| formula | symmetry | case | functional | remark | result |
|---|---|---|---|---|---|
| InGaZnO$_4$ | P2/m, #10 | (Li$_{Zn}$–V$_{Zn}$) defect complex, modeled as an ordered alloy | DFT-HSE06 | the host may rearrange around Li_Zn–v_Zn(0); the host may rearrange around v_Zn(+1); a lower state of v_Zn(+1) may be missing | pair binding energy (isolated defects minus complex) for Li$_{Zn}$ (q = -1) + V$_{Zn}$ (q = +1) ⇌ (Li$_{Zn}$-V$_{Zn}$) (q = 0) 0.71 eV |
| quartz (SiO$_2$) | P3$_2$21, #154 | (As$_{Si}$–Mg$_{Si}$) defect complex | DFT-HSE06 | the host may rearrange around As_Si–Mg_Si(+1); the host may rearrange around Mg_Si(0) | pair binding energy (isolated defects minus complex) for As$_{Si}$ (q = +1) + Mg$_{Si}$ (q = 0) ⇌ (As$_{Si}$-Mg$_{Si}$) (q = +1) 0.99 eV |
| monoclinic HfO2 | P21/c | N on O's site next to a vacancy of O | PBE0 | - | pair binding energy (isolated defects minus complex) for N$_{O}$ (q = +2) + V$_{O}$ (q = +2) ⇌ (N$_{O}$-V$_{O}$) (q = +4) -0.40 eV; pair binding energy (isolated defects minus complex) for N$_{O}$ (q = +1) + V$_{O}$ (q = +2) ⇌ (N$_{O}$-V$_{O}$) (q = +3) 0.19 eV; pair binding energy (isolated defects minus complex) for N$_{O}$ (q = -1) + V$_{O}$ (q = +2) ⇌ (N$_{O}$-V$_{O}$) (q = +1) 0.96 eV; pair binding energy (isolated defects minus complex) for N$_{O}$ (q = -1) + V$_{O}$ (q = +1) ⇌ (N$_{O}$-V$_{O}$) (q = 0) 0.55 eV; pair binding energy (isolated defects minus complex) for N$_{O}$ (q = -1) + V$_{O}$ (q = 0) ⇌ (N$_{O}$-V$_{O}$) (q = -1) 0.14 eV; pair binding energy (isolated defects minus complex) for N$_{O}$ (q = -1) + V$_{O}$ (q = -1) ⇌ (N$_{O}$-V$_{O}$) (q = -2) -0.13 eV |
| 3C-SiC | F$\bar{4}$3m, #216 | (B$_{Si}$–C$_{Si}$) defect complex | DFT-r2SCAN | - | pair binding energy (isolated defects minus complex) for B$_{Si}$ (q = -1) + C$_{Si}$ (q = 0) ⇌ (B$_{Si}$-C$_{Si}$) (q = -1) -0.04 eV |
| sapphire (Al$_2$O$_3$) | - | (C$_{Al}$–O$_{i}$) defect complex | DFT-r2SCAN | - | pair binding energy (isolated defects minus complex) for C$_{Al}$ (q = +1) + O$_{i}$ (q = +1) ⇌ (C$_{Al}$-O$_{i}$) (q = +2) 1.24 eV; pair binding energy (isolated defects minus complex) for C$_{Al}$ (q = +1) + O$_{i}$ (q = 0) ⇌ (C$_{Al}$-O$_{i}$) (q = +1) 0.93 eV; pair binding energy (isolated defects minus complex) for C$_{Al}$ (q = +1) + O$_{i}$ (q = -2) ⇌ (C$_{Al}$-O$_{i}$) (q = -1) 3.62 eV; pair binding energy (isolated defects minus complex) for C$_{Al}$ (q = -1) + O$_{i}$ (q = -2) ⇌ (C$_{Al}$-O$_{i}$) (q = -3) 2.46 eV |